First-principles data

| Formula | Space group | System | Method | Remark | Result |
|---|---|---|---|---|---|
| Sr2RuS4 | I4/mmm | - | PBEsol+DMFT | - | largest lasting moment of a d shell in the paramagnet 0.415 μB; largest instantaneous moment of a d shell 1.560 μB; mass enhancement of the quasiparticles 1.312 |
| Ti4GePN2 | P-6m2 | on the lattice of V4GePN2 | PBEsol+DMFT | - | largest lasting moment of a d shell in the paramagnet 0.101 μB; largest instantaneous moment of a d shell 1.556 μB; mass enhancement of the quasiparticles 1.136 |
| Sn2InNi4Sb | I4/mmm | - | PBEsol+DMFT | - | largest lasting moment of a d shell in the paramagnet 0.083 μB; largest instantaneous moment of a d shell 0.949 μB; mass enhancement of the quasiparticles 1.244 |
| MoOI3Cl | Cm | - | PBEsol+DMFT | - | largest lasting moment of a d shell in the paramagnet 0.161 μB; largest instantaneous moment of a d shell 1.740 μB; mass enhancement of the quasiparticles 1.101 |
| ZnMn4N3 | P6_3/mmc | - | PBEsol+DMFT | - | largest lasting moment of a d shell in the paramagnet 4.244 μB; largest instantaneous moment of a d shell 4.345 μB |
| AlNiCo | I4mm | - | PBEsol+DMFT | - | largest lasting moment of a d shell in the paramagnet 0.529 μB; largest instantaneous moment of a d shell 1.453 μB; mass enhancement of the quasiparticles 1.845 |
| Mn3Mg3Se4Te2 | P3m1 | +1% biaxial strain in the (0001) plane | PBEsol+DMFT | not the ground state | largest lasting moment of a d shell in the paramagnet 4.841 μB; largest instantaneous moment of a d shell 4.858 μB |
| NbPt3 | Pm-3m | -0.5% biaxial strain in the (001) plane | PBEsol+DMFT | - | largest lasting moment of a d shell in the paramagnet 0.350 μB; largest instantaneous moment of a d shell 1.741 μB; mass enhancement of the quasiparticles 1.171 |
| ZrMn2CSi | Cmcm | substitutional Fe impurity at the Mn site, 1 in 12 | PBEsol+DMFT | - | largest lasting moment of a d shell in the paramagnet 0.795 μB; largest instantaneous moment of a d shell 2.035 μB |
| CuPd3Co4 | Immm | - | PBEsol+DMFT | - | largest lasting moment of a d shell in the paramagnet 1.686 μB; largest instantaneous moment of a d shell 1.907 μB |
| Ni5Pt4Mn | P4/m | (110) surface plane, 8.4 Å film | PBEsol+DMFT | - | largest lasting moment of a d shell in the paramagnet 3.834 μB; largest instantaneous moment of a d shell 3.950 μB |
| Cu2CoRu | P4/mmm | - | PBEsol+DMFT | - | largest lasting moment of a d shell in the paramagnet 1.153 μB; largest instantaneous moment of a d shell 1.661 μB; mass enhancement of the quasiparticles 2.732 |